First-principles data

## tetragonal NiRuIn$_2$ (P4/mmm, No. 123)
DFT-r2SCAN results
imaginary part of the dielectric constant due to interband transitions at 3 eV: 7.8
imaginary part of the dielectric constant due to interband transitions at 5 eV: 9.3

## tetragonal ScMg$_2$ (I4/mmm, No. 139)
DFT-r2SCAN results
imaginary part of the dielectric constant due to interband transitions at 3 eV: 15
imaginary part of the dielectric constant due to interband transitions at 5 eV: 2.7

## rhombohedral Sc$_{12}$NbC$_7$ (R$\bar{3}$, No. 148)
DFT-r2SCAN results
imaginary part of the dielectric constant due to interband transitions at 0.5 eV: 39
imaginary part of the dielectric constant due to interband transitions at 0.75 eV: 22
imaginary part of the dielectric constant due to interband transitions at 1 eV: 17
imaginary part of the dielectric constant due to interband transitions at 1.25 eV: 14
imaginary part of the dielectric constant due to interband transitions at 1.5 eV: 18
imaginary part of the dielectric constant due to interband transitions at 2 eV: 12

## tetragonal MgZrNi$_2$ (P4/mmm, No. 123)
DFT-r2SCAN results
imaginary part of the dielectric constant due to interband transitions at 0.5 eV: 54
imaginary part of the dielectric constant due to interband transitions at 0.75 eV: 26
imaginary part of the dielectric constant due to interband transitions at 1 eV: 18
imaginary part of the dielectric constant due to interband transitions at 1.25 eV: 15
imaginary part of the dielectric constant due to interband transitions at 1.5 eV: 13
imaginary part of the dielectric constant due to interband transitions at 2 eV: 12